## indium monoiodide [No. 63]
DFT-PBE results
unit cell volume (Z = 4): 312.2 Å³
volume per atom: 39.02 Å³

## PbSn [No. 194]
DFT (r2SCAN) results
unit cell volume: 127.5 Å³
number of atoms in the cell: 4

## GeHfO6Zn2 [No. 146]
DFT-PBEsol results
cell volume (hexagonal axes): 319.2 Å³
number of atoms in the cell: 30
volume per atom: 10.64 Å³

## S3TeZn4 [No. 215]
r2SCAN+rVV10 results
conventional cell volume: 171.3 Å³
number of formula units Z: 1
volume per atom: 21.41 Å³

## Ag11CrF72V12 [No. 12]
DFT (r2SCAN) results
unit-cell volume: 2874 Å³
number of formula units Z: 2

## K4STe [No. 166]
hybrid DFT (HSE06) results
volume of the conventional unit cell (hexagonal axes): 716.4 Å³
number of atoms in the cell: 18

## Cd3Pt [No. 123]
DFT (r2SCAN) results
cell volume V: 77.15 Å³
number of formula units Z: 1
volume per atom: 19.29 Å³

## Cl3MoSe [No. 12]
r2SCAN+rVV10 results
volume of the unit cell: 470.0 Å³
number of formula units Z: 4